Computed values

rhombohedral iridium cobalt nickel silicide IrCo2Ni2Si10 [#160] (at 3 GPa) was studied in r²SCAN, where its mean atomic volume equals 13.0 Å3/atom. tetragonal calcium titanium oxide Ca3TiO5 [#140] was studied in r2SCAN+rVV10, where its ΔEf equals -3.26 eV/atom. Within HSE, monoclinic gallium scandium nitride Ga2Sc3N5 [#12] (+3% biaxial strain in the (010) plane) is found to have a calculated smallest valence-to-conduction band gap at the same k-point of 2.818 eV. Within r²SCAN, tetragonal strontium palladium arsenide Sr2Pd5As2 [#123] is found to have a volume-specific absorption cross-section σ_abs/V of a small sphere in H₂O (400–700 nm) of 21 μm²/μm³ and a volume-specific absorption cross-section σ_abs/V of a small sphere in H₂O (700–1350 nm) of 11 μm²/μm³. Within r²SCAN, tetragonal intermetallic Mg4In3 [#139] is found to have an interstitial electron count per f.u. of 0.09. Within r2SCAN+rVV10, monoclinic CuClF10 [#14] is found to have an electron effective mass along a direction 16° from [10−1] of 2.1 mₑ, a me* along b of 2.4 mₑ and an electron effective mass along a direction 19° from [101] of 6.8 mₑ. A dilute Se solute in Y2C3 [I-43d] was studied in r²SCAN (remark: it replaces C; with a chemical potential of -0.32 eV for the replaced atom), where its solution enthalpy referenced to the pure solute element equals 0.12 eV. Within r²SCAN, NiP [P63/mmc] is found to have a calculated density of 6.05 g/cm³, an energy above the lowest-energy combination of other phases of 64 meV per atom, a cohesive energy Ec of 4.44 eV/atom and a total density of states (TDOS) at EF of 0.34 per eV per atom.